Calculated properties

Formula, Space group, System, Theory, Remark, Result, measured
Y5Si3 on Si(111), -, -, r2SCAN with HSE06 band edges, this method failed its lab check, electron barrier 0.33 eV; hole barrier 0.79 eV, -
Ca2V2O7, C2/m, Dy substituting for Ca (Dy_{Ca}), hybrid DFT (HSE06), further charges may be stable; 4f levels left out, transition level above valence band (+1/0) 3.76 eV; transition level below conduction band (+1/0) 1.02 eV, -
Ni3In2Te2, R-3m, -, DFT (r2SCAN), -, permittivity at 633 nm (ε1) 6.4; permittivity at 633 nm (ε2) 17, -
LaIn2Ga2, I4/mmm, -, DFT (r2SCAN), -, states at the Fermi level per eV per atom of its element (La 5d) 0.58; states at the Fermi level per eV per atom of its element (La 4f) 0.17; states at the Fermi level per eV per atom of its element (In 5s) 0.087; states at the Fermi level per eV per atom of its element (In 5p) 0.16; states at the Fermi level per eV per atom of its element (Ga 4s) 0.12; states at the Fermi level per eV per atom of its element (Ga 4p) 0.23, -
Nb3WMo2, Cm, "(010) facet, slab thickness = 6.4 Å", BEEF-vdW, -, density of states within about 0.2 eV of the Fermi level 1.140 states/eV per atom, -
BiZrGe2O8, I-4m2, -, DFT (r2SCAN), -, "electrons per atom (filled shells, Bi 6s) 1.5; band centre from the Fermi level (filled shells, Bi 6s) -8.53 eV; electrons per atom (filled shells, Bi 6p) 1.1; band centre from the Fermi level (filled shells, Bi 6p) -5.02 eV; electrons per atom (filled shells, Zr 4d) 1.7; band centre from the Fermi level (filled shells, Zr 4d) -4.23 eV", -
rock-salt TiN, -, r2SCAN-optimized structure, RPA, -, bulk modulus 284 GPa, bulk modulus = 288 GPa (rock salt (B1))
SrAg2NiF6, P21/c, -, hybrid DFT (HSE06), -, theoretical least direct gap 4.01 eV, -